At the RPBE level, BiGa2Te (P-3m1, No. 164) (remark: on (0001)) shows a PZC (RPBE) of -0.58 V and an EDL capacitance calculated with the RPBE functional of 9.4 μF/cm².